According to r²SCAN, SrGa6 (P4/mmm) has a volume of the conventional unit cell (7 atoms) of 146.1 Å³.
According to r2SCAN+rVV10, Cs3La3PuTe8 (R-3m) has a unit cell volume (hexagonal axes, Z = 3) of 2015 Å³.
According to HSEsol, MgY3N (Pm-3m) has a volume of the conventional unit cell (Z = 1) of 113.4 Å³.
At the r2SCAN+rVV10 level, C10H8BiCl3N2 (P-1) shows a cell volume V of 622.6 Å³ and a number of formula units Z of 2.
At the r²SCAN level, Fe2Pt3Ni (P4/mmm) shows a volume of the unit cell of 81.89 Å³ and a number of formula units Z of 1.
At the EAM (force field) level, Ta2Co (I4/mcm) shows a unit-cell volume of 188.8 Å³ and a number of atoms in the cell of 12.
According to r2SCAN+U, Na2Ni2(SO4)3 (C2/c) has a volume of the conventional unit cell of 938.6 Å³ and a number of atoms in the cell of 76.
At the HSE06 level, WPd4 (I4/m) shows a volume of the conventional unit cell (10 atoms) of 146.9 Å³.
According to r²SCAN, WTc3 (P6_3/mmc) has a conventional cell volume of 117.4 Å³ and a number of atoms in the cell of 8.
According to PBEsol, Co2IrPd2Si5 (P4mm) has a unit cell volume (Z = 1) of 123.3 Å³.
According to GFN1-xTB (tight binding), GeSi3 (C2/m) has a volume of the conventional unit cell of 360.4 Å³ and a number of formula units Z of 4.
According to PBEsol, Sc3PtGa5 (P-62m) has a unit cell volume of 153.6 Å³, a number of formula units Z of 1 and a volume per atom of 17.07 Å³.
At the vdW-DF3-opt2 level, Sr2Ca4GeO8 (I4/mmm) shows a volume of the unit cell of 447.8 Å³, a number of atoms in the cell of 30 and a volume per atom of 14.93 Å³.
According to r²SCAN, Cd5STeSe3 (Pm) has a unit cell volume of 587.4 Å³ and a number of atoms in the cell of 20.
According to vdW-DF-cx, KHf2N3 (P-3m1) has a cell volume of 81.86 Å³ and a number of atoms in the cell of 6.
At the PET-OMat-S (machine-learned potential) level, CdSn4Te5 (I4/mmm) shows a unit-cell volume of 641.5 Å³ and a number of formula units Z of 2.